DFT results

When Pb4Si3C in #156 is calculated with SevenNet-l3i5 (machine-learned potential), the conventional cell volume is 229.3 Å³, the number of atoms in the cell is 8 and the volume per atom is 28.67 Å³.
We ran DFT-r2SCAN on Ti4SiC3 in #166 and found that its volume of the unit cell (hexagonal axes) is 553.4 Å³ and its number of formula units Z is 6.